crystal & symmetry & functional & calculated smallest direct gap [eV] \\
\hline
VIn3O6 & Ia-3 & r2SCAN+U & 1.23 \\